Calculated properties

monoclinic SrAgO2 [C2/m], +2.4% uniaxial strain parallel to [001] by PBEsol -> strain energy per atom 2.342 meV per atom, σ (uniaxial, tension positive) 2.071 GPa
trigonal Sr3Ag2Zn2P4 [P-3m1], -1.2% (10-10) biaxial strain by PET-OMat-S (machine-learned potential) -> strain energy per atom 2.305 meV per atom, average in-plane stress (tensile positive) -1.387 GPa
monoclinic MgCd2Zn4O7 [Cm], -1% (001) biaxial strain by PBEsol -> strain energy per atom 1.593 meV per atom, average in-plane stress (tensile positive) -2.497 GPa
CdZn3SeTe3 [Amm2], -0.5% biaxial strain in the (010) plane by r²SCAN -> strain energy per atom 0.416 meV per atom, average in-plane stress (tensile positive) -0.467 GPa
NiAs-type magnesium telluride [P6_3/mmc], +0.5% (0001) biaxial strain by r²SCAN+D3(BJ)-ATM -> strain energy per atom 0.453 meV per atom, average in-plane stress (tensile positive) 0.555 GPa
trigonal CaRhO6Br [P312], +2.4% (0001) biaxial strain by BLYP -> strain energy per atom 9.968 meV per atom, average in-plane stress (tensile positive) 5.003 GPa
orthorhombic Sr2Bi2O7 [Imma], -0.8% uniaxial strain parallel to [001] by r²SCAN -> strain energy per atom 0.498 meV per atom, σ (uniaxial, tension positive) -1.321 GPa
orthorhombic Cu3Ni3Sn2 [Fmmm], biaxially strained by +3% in the (100) plane, cell otherwise fixed by PET-OMat-S (machine-learned potential) -> strain energy per atom 20.16 meV per atom, average in-plane stress (tensile positive) 7.385 GPa
Ca2Si [Fm-3m], +4.5% uniaxial strain along [001] by r²SCAN -> strain energy per atom 15.73 meV per atom, σ (uniaxial, tension positive) 3.673 GPa
hexagonal silicon carbide [P-6m2], under uniaxial strain of +1% in the [11-20] direction, other dimensions fixed by GFN1-xTB (tight binding) -> strain energy per atom 2.096 meV per atom, σ (uniaxial, tension positive) 4.177 GPa
tetragonal Ta5Pd2 [I4/mmm], +3.6% uniaxial strain parallel to [100] by PBEsol (remark: doubtful) -> strain energy per atom 9.217 meV per atom
ceria (cerium dioxide), biaxially strained by -4.5% in the (110) plane, cell otherwise fixed by r²SCAN -> strain energy per atom 83.25 meV per atom, average in-plane stress (tensile positive) -24.66 GPa
LaCdPS [R-3m], +1.8% shear strain between [0001] and [1-100] by SevenNet-l3i5 (machine-learned potential) -> strain energy per atom 0.564 meV per atom, shear stress τ 0.403 GPa
1T-tin(IV) selenide, sheared by +1.12% between the [11-20] and [0001] axes by optB88-vdW -> strain energy per atom 0.082 meV per atom, shear stress τ 0.093 GPa
tetragonal K2HgSiTe4 [I-42m], under uniaxial strain of +1.5% in the [001] direction, other dimensions fixed by r²SCAN -> strain energy per atom 1.223 meV per atom, σ (uniaxial, tension positive) 0.805 GPa
α-quartz SiO2 [P3221], +1.5% shear strain between [0001] and [11-20] by BKS (force field) -> strain energy per atom 0.448 meV per atom, shear stress τ 0.755 GPa
Cu2CdHfSe4 [I-42m], -1% uniaxial strain along [001] by PBEsol -> strain energy per atom 0.284 meV per atom, σ (uniaxial, tension positive) -0.325 GPa
Hg2STe [P-4m2], +2% biaxial strain in the (001) plane by r²SCAN+rVV10 -> strain energy per atom 2.665 meV per atom, average in-plane stress (tensile positive) 0.695 GPa
MgCu2O3 [Pmmn], +6.75% shear strain between [001] and [010] by PET-MAD-S 1.6 (machine-learned potential) -> strain energy per atom 5.500 meV per atom, shear stress τ 2.617 GPa
Cd3ZnSTe3 [R3m], -1.5% biaxial strain in the (11-20) plane by PBEsol -> strain energy per atom 3.305 meV per atom, average in-plane stress (tensile positive) -1.172 GPa
hexagonal Al4SiC4, +1.5% (0001) biaxial strain by PBEsol -> strain energy per atom 7.097 meV per atom, average in-plane stress (tensile positive) 6.555 GPa
monoclinic CaGe2O5, -1.2% (100) biaxial strain by PET-OMat-S+D3(BJ) (machine-learned potential) -> strain energy per atom 3.282 meV per atom, average in-plane stress (tensile positive) -3.852 GPa
LiVCoAl [F-43m], -1.2% biaxial strain in the (001) plane by vdW-DF-cx -> strain energy per atom 2.997 meV per atom, average in-plane stress (tensile positive) -3.316 GPa
rhombohedral BeZnSe2 [R3m], +2% uniaxial strain parallel to [0001] by r²SCAN -> strain energy per atom 3.142 meV per atom, σ (uniaxial, tension positive) 2.604 GPa